[r²SCAN] monoclinic LaAuSO2 (P21): unit cell volume = 203.8 Å³, number of atoms in the cell = 10
[GGA-PBEsol] monoclinic VAu (P21/m): volume of the unit cell = 61.25 Å³, number of atoms in the cell = 4, volume per atom = 15.31 Å³